Computed values

- Hf2Pd3Au4 in C2/m, monoclinic: DFT-r2SCAN reflectance at 450 nm 50 %, reflectance at 550 nm 49 %, reflectance at 633 nm 49 %, reflectance at 650 nm 48 %